LaRh₄Sr [F4̄3m] by r²SCAN -> interband imaginary permittivity ε″ at 3 eV 15, interband imaginary permittivity ε″ at 5 eV 7.8
Bi₅S₂Se₅ [C2/m] by r2SCAN+rVV10 -> interband imaginary permittivity ε″ at 3 eV 24, interband imaginary permittivity ε″ at 5 eV 6.4
Mg2GeBi [R3m] by r2SCAN+rVV10 -> interband imaginary permittivity ε″ at 3 eV 21, interband imaginary permittivity ε″ at 5 eV 6.5
Ag₂Au₅Ca₄ [P2/m] by r²SCAN -> interband imaginary permittivity ε″ at 0.5 eV 59, interband imaginary permittivity ε″ at 0.75 eV 32, interband imaginary permittivity ε″ at 1 eV 20, interband imaginary permittivity ε″ at 1.25 eV 15, interband imaginary permittivity ε″ at 1.5 eV 15, interband imaginary permittivity ε″ at 2 eV 11
InN₂SbSc₄ [P6̄m2] by r²SCAN -> interband imaginary permittivity ε″ at 0.5 eV 44, interband imaginary permittivity ε″ at 0.75 eV 45, interband imaginary permittivity ε″ at 1 eV 52, interband imaginary permittivity ε″ at 1.25 eV 27, interband imaginary permittivity ε″ at 1.5 eV 19, interband imaginary permittivity ε″ at 2 eV 10
Cu₂Sb [C2/m] by r2SCAN+rVV10 -> interband imaginary permittivity ε″ at 0.5 eV 75, interband imaginary permittivity ε″ at 0.75 eV 61, interband imaginary permittivity ε″ at 1 eV 41, interband imaginary permittivity ε″ at 1.25 eV 31, interband imaginary permittivity ε″ at 1.5 eV 25, interband imaginary permittivity ε″ at 2 eV 18
CeRh₂Si₂ [I4/mmm] by r²SCAN -> interband imaginary permittivity ε″ at 3 eV 12, interband imaginary permittivity ε″ at 5 eV 7.8
Cr₂Nb₃Ru [P4/mmm] by r²SCAN -> interband imaginary permittivity ε″ at 3 eV 26, interband imaginary permittivity ε″ at 5 eV 17
trigonal Ge₂Sr by r²SCAN -> interband imaginary permittivity ε″ at 0.5 eV 6.2, interband imaginary permittivity ε″ at 0.75 eV 8.4, interband imaginary permittivity ε″ at 1 eV 8.8, interband imaginary permittivity ε″ at 1.25 eV 8.1, interband imaginary permittivity ε″ at 1.5 eV 8.2, interband imaginary permittivity ε″ at 2 eV 18
Au₅Ca₂Pt₅ [Pmmm] by r²SCAN -> interband imaginary permittivity ε″ at 0.5 eV 30, interband imaginary permittivity ε″ at 0.75 eV 28, interband imaginary permittivity ε″ at 1 eV 33, interband imaginary permittivity ε″ at 1.25 eV 40, interband imaginary permittivity ε″ at 1.5 eV 29, interband imaginary permittivity ε″ at 2 eV 20
MnPdTe₂ [R3m] by r2SCAN+rVV10 -> interband imaginary permittivity ε″ at 0.5 eV 33, interband imaginary permittivity ε″ at 0.75 eV 24, interband imaginary permittivity ε″ at 1 eV 22, interband imaginary permittivity ε″ at 1.25 eV 16, interband imaginary permittivity ε″ at 1.5 eV 9.6, interband imaginary permittivity ε″ at 2 eV 7.9
As₂La₄SeSi [P2/m] by r2SCAN+rVV10 -> interband imaginary permittivity ε″ at 3 eV 7.5, interband imaginary permittivity ε″ at 5 eV 7.3